Calculated properties

At the r2SCAN + spin-orbit coupling level, C2H18N18 [#2] shows a valence spin splitting of 0.00 meV, a valence spin splitting coefficient α of 0.00 eV Å, a conduction spin splitting of 0.00 meV and a conduction spin splitting coefficient α of 0.00 eV Å. According to r2SCAN + spin-orbit coupling, La5InTe8 [#82] has a valence spin splitting of 0.00 meV, a valence spin splitting coefficient α of 0.17 eV Å and a conduction spin splitting of 0.00 meV.